DFT results

When C20H24BrNO3 in P1 is calculated with r²SCAN+rVV10 shifted to the HSE06 gap, the n(0) is 1.73, the ε_∞ is 2.98, the 589 nm refractive index is 1.77, the static electronic birefringence is 0.321, the optical birefringence at 589 nm is 0.379 and the ν_d is 20.
When tetragonal PbAlF5 in I4/m, No. 87 is calculated with r²SCAN shifted to the HSE06 gap + SOC, the n(0) is 1.63, the ε_∞ is 2.65, the 589 nm refractive index is 1.65, the static electronic birefringence is 0.013, the optical birefringence at 589 nm is 0.013 and the ν_d is 46.
When triclinic C30H32N2 in P-1, No. 2 is calculated with r²SCAN+rVV10 shifted to the HSE06 gap, the n(0) is 1.74, the ε_∞ is 3.03, the 589 nm refractive index is 1.78, the static electronic birefringence is 0.181, the optical birefringence at 589 nm is 0.200 and the ν_d is 28.
When monoclinic Ba3FeGe5O14 in C2, No. 5 is calculated with r²SCAN+U shifted to the HSE06 gap, the n(0) is 1.83, the ε_∞ is 3.35, the 589 nm refractive index is 1.86, the static electronic birefringence is 0.041, the optical birefringence at 589 nm is 0.042 and the direct absorption onset at α = 1 μm⁻¹ is 4.07 eV.
When CsCoBr3 in C2/m is calculated with r²SCAN+U+rVV10 shifted to the HSE06 gap, the n(0) is 1.78, the ε_∞ is 3.16, the 589 nm refractive index is 1.82, the static electronic birefringence is 0.071, the optical birefringence at 589 nm is 0.083 and the ν_d is 28.
When NaMgCrCl6 in P-31c is calculated with r²SCAN+U shifted to the HSE06 gap, the n(0) is 1.77, the ε_∞ is 3.13, the 589 nm refractive index is 1.81, the static electronic birefringence is 0.025, the optical birefringence at 589 nm is 0.029 and the ν_d is 28.
We ran r²SCAN+rVV10 shifted to the HSE06 gap on PtSe2Br2 in C2/m and found that its n(0) is 3.35, its ε_∞ is 11.2, its 589 nm refractive index is 4.55, its static electronic birefringence is 0.692, its optical birefringence at 589 nm is 1.834 and its direct absorption onset at α = 1 μm⁻¹ is 1.55 eV.
We ran r²SCAN+rVV10 shifted to the HSE06 gap on monoclinic Cs2Sn2Se2S in C2/m, No. 12 and found that its n(0) is 2.82, its ε_∞ is 7.94, its 589 nm refractive index is 3.18, its static electronic birefringence is 0.394, its optical birefringence at 589 nm is 0.997 and its direct absorption onset at α = 1 μm⁻¹ is 1.08 eV.
When monoclinic Ca6AlCr3Si6O24 in C2/c, No. 15 is calculated with r²SCAN+U shifted to the HSE06 gap, the n(0) is 1.78, the ε_∞ is 3.16, the 589 nm refractive index is 1.80, the static electronic birefringence is 0.006, the optical birefringence at 589 nm is 0.007 and the ν_d is 57.
When orthorhombic Rb2Li3GaS4 in Ibam, No. 72 is calculated with r²SCAN shifted to the HSE06 gap, the n(0) is 1.96, the ε_∞ is 3.86, the 589 nm refractive index is 2.02, the static electronic birefringence is 0.022, the optical birefringence at 589 nm is 0.024 and the ν_d is 23.
When monoclinic Mn2Ge3O8 in C2/m, No. 12 is calculated with r²SCAN+U shifted to the HSE06 gap, the n(0) is 1.88, the ε_∞ is 3.53, the 589 nm refractive index is 1.90, the static electronic birefringence is 0.027, the optical birefringence at 589 nm is 0.027 and the ν_d is 46.
When tetragonal RbAuPo2 in P4/mbm, No. 127 is calculated with r²SCAN+rVV10 shifted to the HSE06 gap, the n(0) is 3.44, the ε_∞ is 11.9, the 589 nm refractive index is 3.36, the static electronic birefringence is 1.248, the optical birefringence at 589 nm is 2.028 and the direct absorption onset at α = 1 μm⁻¹ is 1.45 eV.
We ran r²SCAN shifted to the HSE06 gap on orthorhombic LiBa2Ge3 in Fddd, No. 70 and found that its n(0) is 4.87, its ε_∞ is 23.7, its 589 nm refractive index is 3.43, its static electronic birefringence is 1.740, its optical birefringence at 589 nm is 0.166 and its direct absorption onset at α = 1 μm⁻¹ is 0.28 eV.
When rhombohedral BaHfS3 in R-3c, No. 167 is calculated with r²SCAN shifted to the HSE06 gap, the n(0) is 2.70, the ε_∞ is 7.31, the 589 nm refractive index is 3.20, the static electronic birefringence is 0.012, the optical birefringence at 589 nm is 0.108 and the direct absorption onset at α = 1 μm⁻¹ is 2.09 eV.
When orthorhombic Fe2WO6 in Pnnm, No. 58 is calculated with r²SCAN+U shifted to the HSE06 gap, the n(0) is 2.34, the ε_∞ is 5.48, the 589 nm refractive index is 2.48, the static electronic birefringence is 0.187, the optical birefringence at 589 nm is 0.207 and the ν_d is 13.
We ran r²SCAN+rVV10 shifted to the HSE06 gap on monoclinic RbTl5Br6 in C2/m, No. 12 and found that its n(0) is 2.09, its ε_∞ is 4.37, its 589 nm refractive index is 2.19, its static electronic birefringence is 0.001, its optical birefringence at 589 nm is 0.001 and its ν_d is 14.